MgCr2O4 (space group Cmcm, no. 63) by PBE+D3 => volume of the conventional unit cell (28 atoms) 259.8 Å³, volume per atom 9.280 Å³
BaGa2B2O7 (space group Cmcm, no. 63) by DFT-HSE06 => conventional cell volume 599.0 Å³, number of formula units Z 4
Br (space group C2/m, no. 12) by PBEsol+D3(BJ) (remark: doubtful: it relaxed to a cell whose proportions differ from the given one's by over 8%) => conventional cell volume (4 atoms) 116.5 Å³
Hf2TiS6 (space group C2/m, no. 12) by rev-vdW-DF2 => unit cell volume (18 atoms) 376.6 Å³
L12 YPd3 (space group Pm-3m) by RPBE => unit cell volume 72.48 Å³, number of atoms in the cell 4
NiWN2 (space group Cmcm) by DFT-PBE => unit-cell volume 154.1 Å³, number of atoms in the cell 16, volume per atom 9.630 Å³
Ag2ZnSiSe2Te2 (space group C2, no. 5) by DFT-r2SCAN => unit cell volume 429.8 Å³, number of formula units Z 2
rock-salt LaTe (space group Fm-3m, no. 225) by vdW-DF-cx => volume of the unit cell (Z = 4) 265.5 Å³
TiZrV2N4 (space group P3m1, no. 156) by PET-OMat-S (machine-learned potential) => unit cell volume 93.35 Å³, number of formula units Z 1
CaI2 (space group Fd-3m, no. 227) by r²SCAN+rVV10 => volume of the conventional unit cell 1963 Å³, number of formula units Z 16, volume per atom 40.90 Å³
In2Al2SSe3 (space group P3m1) by PET-OMat-S+D3(BJ) (machine-learned potential) => cell volume V 206.0 Å³, number of formula units Z 1, volume per atom 25.75 Å³
RbZn7Pd7TaF48 (space group R3, no. 146) by r²SCAN0 => unit cell volume (hexagonal axes, Z = 3) 2427 Å³, volume per atom 12.64 Å³
FeRh2O6 (space group P42/mnm) by r²SCAN+U => volume of the unit cell 186.8 Å³, number of atoms in the cell 18
B3NP2 (space group Imm2, no. 44) by PET-OMAD-S (machine-learned potential) => volume of the conventional unit cell 114.2 Å³, number of atoms in the cell 12
Ba2YBiO6 (space group C2/m) by r²SCANh => conventional cell volume 314.4 Å³, number of formula units Z 2
MgMoN2 (space group R-3m, no. 166) by DFT-HSE06 => conventional cell volume (hexagonal axes) 116.2 Å³, number of atoms in the cell 12, volume per atom 9.687 Å³